Calculated properties

Nb4TaN5 (space group C2/m) by PET-OMat-S (machine-learned potential) -> unit-cell volume 221.7 Å³, number of formula units Z 2, volume per atom 11.09 Å³
Au4K3 (space group R-3m) by r2SCAN -> unit-cell volume (hexagonal axes) 1241 Å³, number of formula units Z 6, volume per atom 29.54 Å³
perovskite MgKF3 (space group Pm-3m) by LAK -> unit-cell volume 62.16 Å³, number of atoms in the cell 5
OsTi4La7O21 (space group P3c1) by r2SCAN+U -> unit-cell volume (Z = 2) 820.4 Å³
B3 ZnO by r2SCAN+D3(BJ)+SOC -> unit-cell volume (Z = 4) 93.43 Å³
Al8Y9Sr7Ba8O39N (space group Pm) by PBE0 -> unit-cell volume 1013 Å³, number of formula units Z 1
BiRu4Zr3 (space group P4/mmm) by r2SCAN+rVV10 -> unit-cell volume (Z = 1) 141.8 Å³, volume per atom 17.72 Å³
MgTiN2 (space group Pnma) by r2SCAN -> unit-cell volume 183.0 Å³, number of formula units Z 4, volume per atom 11.44 Å³